Computed values

| Formula | Space group | Theory | Remark | Result |
|---|---|---|---|---|
| orthorhombic BaAu₂SiSe₄ | #23 | r²SCAN+rVV10 | - | cell volume (16 atoms) 431.4 Å³ |
| SrV2PdS8 | P-3 | PET-MAD-S 1.6 (machine-learned potential) | - | cell volume (Z = 1) 259.9 Å³ |
| monoclinic Ge₂BiSb₃Te₅Se₃ | #8 | PET-OMat-S (machine-learned potential) | - | cell volume (Z = 2) 914.4 Å³; volume per atom 32.66 Å³ |
| tetragonal TaTiSi₂As₂ | #99 | r2SCAN | - | cell volume (6 atoms) 95.15 Å³ |
| orthorhombic SrMg₂Ag | #63 | r2SCAN | - | cell volume 432.3 Å³; number of atoms in the cell 16 |
| hexagonal PtCd₂In | #194 | r²SCAN+rVV10 | - | cell volume 160.0 Å³; number of atoms in the cell 8 |
| tetragonal Cu₂Mg₂O₃ | #141 | r2SCAN | - | cell volume 353.4 Å³; number of atoms in the cell 28; volume per atom 12.62 Å³ |
| YTiCu2 | P4/mmm | HSE06 | doubtful | cell volume (4 atoms) 71.84 Å³; volume per atom 17.96 Å³ |